In3GaO6 in R-3 by r2SCAN => maximum acousto-optical figure of merit n⁶p²/(ρv³) for longitudinal sound waves 2.66 10⁻¹⁵ s³/kg, maximum n⁷p²/(ρv) for Brillouin scattering 126.9 10⁻⁹ m² s/kg, pressure dependence of the mean index of refraction d⟨n⟩/dP -4.36 10⁻³ per GPa, max. stress optical coefficient (SOC) 3.96 per TPa